Simulation summary

compound, space group, system, functional, remark, result
cinnabar (HgS), "P3221, trigonal", "S-on-Hg antisite defect (S_Hg), defect formation energy minimized over growth conditions", r2SCAN+rVV10 with HSE06 band edges, further charges may be stable, formation energy at the VBM for charge state +2 0.46 eV; formation energy at the VBM for charge state 0 1.29 eV
AgIn3P2Te2, P-4m2, "N on Te's site, in the growth that favours it most", r2SCAN+rVV10 with HSE06 band edges, further charges may be stable, formation energy at the VBM for charge state 0 2.91 eV; formation energy at the VBM for charge state -1 3.27 eV
CaGa2Se4, "I422, tetragonal", "Si atom occupying a Ga lattice site (Si_Ga), defect formation energy minimized over growth conditions", r2SCAN+rVV10 with HSE06 band edges, further charges may be stable, formation energy at the VBM for charge state +1 -1.14 eV; formation energy at the VBM for charge state -1 3.61 eV
Li2Mg2(SO4)3, "Pbcn, orthorhombic", "Zn atom occupying a Li lattice site (Zn_Li), defect formation energy minimized over growth conditions", r2SCAN with HSE06 band edges, further charges may be stable, formation energy at the VBM for charge state +1 -2.32 eV; formation energy at the VBM for charge state 0 2.94 eV; formation energy at the VBM for charge state -1 8.14 eV
wurtzite BeO, P63mc, "Ga on Be's site, in the growth that favours it most", r2SCAN with HSE06 band edges, -, formation energy at the VBM for charge state +1 -2.63 eV; formation energy at the VBM for charge state 0 4.56 eV; formation energy at the VBM for charge state -1 11.51 eV; formation energy at the VBM for charge state -2 20.61 eV; formation energy at the VBM for charge state -3 29.16 eV
orthorhombic Ca2Si, -, "Li in an interstitial position (Li_i), defect formation energy minimized over growth conditions", r2SCAN with HSE06 band edges, -, formation energy at the VBM for charge state +1 0.38 eV; formation energy at the VBM for charge state 0 1.08 eV
Ca4GeN4, "P21/c, monoclinic", "Ge-on-N antisite defect (Ge_N), Wyckoff site 4e at 0.4, 0.52, 0.61, growth conditions giving the lowest defect formation energy", r2SCAN with HSE06 band edges, further charges may be stable, formation energy at the VBM for charge state 0 2.53 eV; formation energy at the VBM for charge state -1 4.36 eV
ScAlTeO6, P-31c, "O vacancy, in the growth that favours it most", r2SCAN with HSE06 band edges, further charges may be stable, formation energy at the VBM for charge state +2 -2.25 eV; formation energy at the VBM for charge state +1 -0.18 eV; formation energy at the VBM for charge state 0 2.05 eV
Nb2Se9, "P-1, triclinic", "Cl atom occupying a Se lattice site (Cl_Se), 2i, frac. coords. 0.23 0.43 0.09, growth conditions minimizing the defect's E_form", r2SCAN+rVV10 with HSE06 band edges, further charges may be stable, formation energy at the VBM for charge state -1 0.94 eV
Na2BeSiO4, P21/c, "P on Si's site, in the growth that favours it most", r2SCAN with HSE06 band edges, further charges may be stable, formation energy at the VBM for charge state +1 -3.38 eV; formation energy at the VBM for charge state -1 8.58 eV
ordered Mg0.25Hg0.75Te, "P-43m, cubic", "Li atom occupying a Mg lattice site (Li_Mg), defect formation energy minimized over growth conditions", r2SCAN+rVV10 with HSE06 band edges, -, formation energy at the VBM for charge state +1 0.96 eV; formation energy at the VBM for charge state 0 0.70 eV; formation energy at the VBM for charge state -1 0.73 eV
MgCrO4, "Cmcm, orthorhombic", "O interstitial (O_i), chemical potentials set by the host's decomposition products", r2SCAN with HSE06 band edges, -, formation energy at the VBM for charge state +2 1.68 eV; formation energy at the VBM for charge state +1 1.55 eV; formation energy at the VBM for charge state 0 2.76 eV; formation energy at the VBM for charge state -1 6.75 eV; formation energy at the VBM for charge state -2 11.08 eV
Ba2Sn3O8, "C2/m, monoclinic", "O interstitial (O_i), defect formation energy minimized over growth conditions", r2SCAN with HSE06 band edges, -, formation energy at the VBM for charge state +2 1.30 eV; formation energy at the VBM for charge state +1 0.81 eV; formation energy at the VBM for charge state 0 1.91 eV; formation energy at the VBM for charge state -1 5.58 eV; formation energy at the VBM for charge state -2 8.48 eV
ordered Cd0.5Zn0.5Se, "P3m1, trigonal", "Tm atom occupying a Cd lattice site (Tm_Cd), defect formation energy minimized over growth conditions", r2SCAN+rVV10 with HSE06 band edges, -, formation energy at the VBM for charge state +1 -0.24 eV; formation energy at the VBM for charge state 0 1.50 eV
Cd2SnSiAs4, "I-4, tetragonal", "Dy atom occupying a Cd lattice site (Dy_Cd), Wyckoff position 2c at (0, 0.5, 0.25), growth conditions giving the defect its lowest formation energy", r2SCAN+rVV10 with HSE06 band edges, -, formation energy at the VBM for charge state +1 1.11 eV; formation energy at the VBM for charge state 0 2.01 eV; formation energy at the VBM for charge state -1 3.70 eV
Sb2S3, C2/m, "interstitial H, in the growth that favours it most", r2SCAN+rVV10 with HSE06 band edges, -, formation energy at the VBM for charge state +1 -0.04 eV; formation energy at the VBM for charge state -1 2.56 eV